| Compound | Space group | Functional | Result |
|---|---|---|---|
| Ba(PF₆)₂ | P-4m2, No. 115 | r2SCAN+rVV10 | cell volume V 220.8 Å³; number of formula units Z 1 |
| Zr₃Ni₂PdAl₃ | P-62m, No. 189 | GGA-PBEsol | cell volume V 146.0 Å³; number of formula units Z 1 |
| CaCoGa₃ | Pnma, No. 62 | r²SCAN | cell volume V (20 atoms) 351.8 Å³ |
| BiNi₅Te₃ | Fm-3m, No. 225 | GGA-PBEsol | cell volume V (72 atoms) 1413 Å³ |
| CaCoSi₂ | P2₁/m, No. 11 | r²SCAN | cell volume V (8 atoms) 131.2 Å³ |
| CuSeS | P213 | r²SCAN | cell volume V 211.9 Å³; number of atoms in the cell 12; volume per atom 17.66 Å³ |
| FeAl | Pm-3m, No. 221 | vdW-DF3-opt2 | cell volume V 23.28 Å³; number of formula units Z 1; volume per atom 11.64 Å³ |
| hcp K | P6₃/mmc, No. 194 | PET-OMAD-S (machine-learned potential) | cell volume V 142.0 Å³; number of atoms in the cell 2 |
| NbSn₂S₅Se | P3m1, No. 156 | rev-vdW-DF2 | cell volume V 198.6 Å³; number of formula units Z 1 |
| Zr₁₂Co₆Sn | Im-3, No. 204 | r²SCAN | cell volume V 732.3 Å³; number of atoms in the cell 38 |
| SnSiGe₂O₈ | Imm2, No. 44 | MACE-MPA-0 (machine-learned potential) | cell volume V 239.7 Å³; number of formula units Z 2 |
| wurtzite CdO | P6₃mc, No. 186 | HSE06 | cell volume V 65.23 Å³; number of formula units Z 2 |
| Ag₂Se | Cmce, No. 64 | r²SCAN | cell volume V (12 atoms) 249.0 Å³ |
| ScSbSeTe₂ | R3m, No. 160 | optB88-vdW | cell volume V (hexagonal axes) 442.1 Å³; number of formula units Z 3 |
| Ba₂Zn₄Si₃GeO₁₄ | Pm, No. 6 | r²SCAN | cell volume V 343.8 Å³; number of atoms in the cell 24; volume per atom 14.33 Å³ |
| YPdIn | P-62m | OFR2 | cell volume V (Z = 3) 191.2 Å³ |
| URu2Si2 | I4/mmm | HSE06+D3 | cell volume V (Z = 2) 157.8 Å³ |
| Ni₂CoMoO₆ | P-1, No. 2 | r2SCAN+U | cell volume V (Z = 4) 431.2 Å³; volume per atom 10.78 Å³ |
| PbCdSSe | R3m, No. 160 | GGA-PBE | cell volume V (hexagonal axes) 355.8 Å³; number of formula units Z 3 |
| HfFeSb | F-43m, No. 216 | r²SCAN | cell volume V 229.6 Å³; number of atoms in the cell 12 |
| K₂CN₂ | C2/m, No. 12 | GGA-PBEsol | cell volume V 176.0 Å³; number of atoms in the cell 10; volume per atom 17.60 Å³ |
| C40 TiSi₂ | P6₂22, No. 180 | MACE-MPA-0 (machine-learned potential) | cell volume V (Z = 3) 125.3 Å³ |
| InGaAl₂S₆ | Pm, No. 6 | GGA-PBEsol | cell volume V 227.3 Å³; number of formula units Z 1 |
| MgScPtAg | F-43m, No. 216 | GGA-PBEsol | cell volume V 275.7 Å³; number of formula units Z 4 |